crystal & method & remark & result \\
\hline
Zr3Al3C5(0001)/Ti2AlN(0001) & r²SCAN+rVV10 & - & separation work 3.31 J/m^2; minimum interfacial distance 2.18 Å; work function difference (Zr3Al3C5 minus Ti2AlN) -0.32 eV \\
P-6m2 MoP(0001) on R3m GeTe(11-20) & r²SCAN+rVV10 & this method failed a lab check: work of separation & separation work 3.20 J/m^2 \\
Cmce KO(110) on Pnma PrScO3(001) & r²SCAN+rVV10 & - & separation work 0.905 J/m^2; minimum interfacial distance 2.20 Å; interface dipole potential step ΔV -2.52 eV \\
bcc W(110)/BaAl2Te4(100) & r²SCAN+rVV10 & this method failed a lab check: work of separation & separation work 2.00 J/m^2 \\
In(001)/triclinic HfZrO4(001) [baddeleyite (001)] & r²SCAN+rVV10 & this method failed a lab check: work of separation & separation work 0.588 J/m^2 \\
PrScO3(100)/GaP(110) & r²SCAN+rVV10 & - & separation work 1.38 J/m^2; minimum interfacial distance 1.95 Å; interface dipole potential step ΔV -1.37 eV \\
CuAlSe2(101)/AgGaS2(101), lattice match 3 & r²SCAN+rVV10 & - & separation work 0.60 J/m^2; minimum distance across the interface 2.17 Å; interfacial dipole shift -0.03 eV \\
InGaSb2(001) [zincblende (100)]/Cu2HgSiTe4(001) & r²SCAN+rVV10 & - & separation work 1.04 J/m^2; minimum interfacial distance 2.51 Å; interface dipole potential step ΔV 0.163 eV \\
RbSmS2(0001)/GaAs(111)A, lattice match 2 & r²SCAN+rVV10 & - & separation work 0.287 J/m^2; minimum interfacial distance 3.57 Å; interface dipole potential step ΔV -1.75 eV \\
Sb(0001)/Fe2O3(0001) & r²SCAN+rVV10 & this method failed a lab check: work of separation & separation work 0.63 J/m^2 \\
BiTi8O7(010)/PbI2(0001) [4H polytype] & r²SCAN+rVV10 & this method failed a lab check: work of separation & separation work 0.347 J/m^2 \\
CuAu(101)/W2C(111) & r²SCAN+rVV10 & - & ideal work of separation (W_sep) 2.99 J/m^2; work of adhesion (limited to the metal's work of cohesion) 2.81 J/m^2; Young–Dupré contact angle 0 degrees; film–substrate separation 1.56 Å \\